Compound & Space group & Functional & Remark & Result \\
\hline
hexagonal Li10N3Br & P-6m2, hexagonal & r²SCAN & has imaginary modes & softest phonon mode frequency (negative if unstable) -18 cm⁻¹; highest phonon frequency ω_max 749 cm⁻¹; highest zone-center longitudinal optical phonon frequency 749 cm⁻¹ \\
rhombohedral NaNbN2 & R-3m, rhombohedral & r²SCAN & has imaginary modes & softest phonon mode frequency (negative if unstable) -155 cm⁻¹; highest phonon frequency ω_max 691 cm⁻¹ \\